Computed values

formula, space group, case, theory, remark, result
δ-tungstic oxide, -, interstitial Li (Li_i), r2SCAN with HSE06 band edges, -, transition level above valence band (+1/0) 2.96 eV; transition level below conduction band (+1/0) 0.01 eV
non-crystalline O0.6667Si0.3333, -, "In substituting for Si (InSi), site-averaged", HSE06, this method failed its lab check; a learned potential made the glass; HSE06 spreads holes too much in silica, transition level above valence band (0/-1) 1.87 eV; transition level below conduction band (0/-1) 5.62 eV
YSc3O6, P21/m, "O vacancy, site 2e at 0.47 0.25 0.1", DD-RSH-CAM, further charges may be stable, transition level above valence band (+2/+1) 4.19 eV; transition level below conduction band (+2/+1) 1.23 eV; transition level above valence band (+1/0) 4.74 eV; transition level below conduction band (+1/0) 0.68 eV
cubic ordered Ga0.25Al0.75Sb, P-43m, Mg substituting for Al (MgAl), r2SCAN+rVV10 with HSE06 band edges, -, transition level above valence band (0/-1) 0.04 eV; transition level below conduction band (0/-1) 1.08 eV
orthorhombic ordered Cd0.5Zn0.5O, Pna21, interstitial H (H_i), DD-RSH-CAM, -, transition level above valence band (+1/0) 2.44 eV; transition level below conduction band (+1/0) 0.02 eV
ordered Hf0.5Zr0.5O2, Pc, "complex formed by Sc substituting for Hf and W substituting for Hf (ScHf–WHf), ordered arrangement of the alloy atoms", r2SCAN, some electrons of Sc_Hf–W_Hf(-4) may be the host's own, transition level above valence band (-2/-4) 4.24 eV
MgSc2S4, Fd-3m, S vacancy, DD-RSH-CAM, further charges may be stable, transition level above valence band (+2/0) 2.65 eV; transition level below conduction band (+2/0) 0.59 eV
SrCaSi, Pnma, Ca vacancy, HSE06, -, transition level above valence band (+4/+3) 0.08 eV; transition level below conduction band (+4/+3) 0.78 eV; transition level above valence band (+3/+2) 0.25 eV; transition level below conduction band (+3/+2) 0.61 eV; transition level above valence band (+2/-2) 0.28 eV; transition level below conduction band (+2/-2) 0.58 eV
tetragonal ordered Mg0.5Cd0.5Te, I-42d, Mg-site vacancy (VMg), r2SCAN+rVV10 with HSE06 band edges, further charges may be stable, transition level above valence band (+2/0) 0.37 eV; transition level below conduction band (+2/0) 2.08 eV; transition level above valence band (-1/-2) 1.09 eV; transition level below conduction band (-1/-2) 1.36 eV
Ba2CaTe3, P-3m1, Ba vacancy, r2SCAN+rVV10 with HSE06 band edges, -, transition level above valence band (-1/-2) 0.68 eV; transition level below conduction band (-1/-2) 1.50 eV
trigonal Mg2Al2S5, P-3m1, S on the Al site (SAl), HSE06, -, transition level above valence band (-2/-3) 1.99 eV; transition level below conduction band (-2/-3) 0.95 eV
Ag7PS6, P213, "S vacancy, site 4a at 0.97 0.97 0.97", DD-RSH-CAM, -, transition level above valence band (+2/0) 1.05 eV; transition level below conduction band (+2/0) 1.23 eV